Calculated properties

CdZn7Se8 (cadmium zinc selenide) [P3m1, trigonal] | DFT (r2SCAN) | cell volume V 376.0 Å³ | number of formula units Z 1
Zr4Pd3PtSnGeSi2 [Cm] | DFT (r2SCAN) | cell volume 940.0 Å³ | number of atoms in the cell 48
intermetallic TiTa [Cmmm, orthorhombic] | DFT (PBEsol) | unit cell volume (4 atoms) 68.05 Å³ | volume per atom 17.01 Å³
intermetallic LiPb [Fd-3m, cubic] | optB86b-vdW | volume of the conventional unit cell (16 atoms) 405.0 Å³
Cs6OTe2 [Fm-3m, cubic] | r2SCAN+rVV10 | unit cell volume (36 atoms) 1481 Å³
intermetallic SrCa3Zn8 [R3m, rhombohedral] | DFT (r2SCAN) | unit cell volume (hexagonal axes) 729.7 Å³ | number of formula units Z 3
intermetallic ScRuAl [Imma, orthorhombic] | DFT (r2SCAN) | volume of the unit cell 199.4 Å³ | number of formula units Z 4
ZrGeO4 (zirconium germanate) [Cmmm, orthorhombic] | GAM | conventional cell volume (12 atoms) 138.5 Å³
Mo5B6 (molybdenum boride) [Cmmm, orthorhombic] | DFT (r2SCAN) | cell volume 216.7 Å³ | number of atoms in the cell 22
ThGe (thorium germanide) [Fm-3m, cubic] | r2SCAN+rVV10 | cell volume V 224.2 Å³ | number of atoms in the cell 8
Pt [R-3m] | PET-OMat-S (machine-learned potential) | volume of the conventional unit cell (hexagonal axes) 141.1 Å³ | number of atoms in the cell 9
C12H8O2S [C2/c, monoclinic] | rVV10 | unit cell volume (Z = 4) 945.7 Å³
6R-TaS2 [R3m] | HSE06+D3(BJ) | unit cell volume (hexagonal axes, 18 atoms) 322.1 Å³
TiRh4Zn2Ge (titanium rhodium zinc germanide) [P4/mmm, tetragonal] | DFT (r2SCAN) | volume of the unit cell (Z = 1) 108.8 Å³
intermetallic Ca3PtAl3Sn2 [P-62m, hexagonal] | DFT (r2SCAN) | conventional cell volume 202.8 Å³ | number of formula units Z 1
ZrCu2Ge2 (zirconium copper germanide) [Fmmm, orthorhombic] | DFT (r2SCAN) | volume of the conventional unit cell (20 atoms) 308.2 Å³ | volume per atom 15.41 Å³